Calculations on Sr2LaZn2 [P4/mbm] with DFT-r2SCAN yield a volume of the conventional unit cell (Z = 2) of 325.4 Å³. Calculations on CrB-type HfAl with DFT-PBEsol yield a volume of the conventional unit cell (Z = 4) of 147.9 Å³.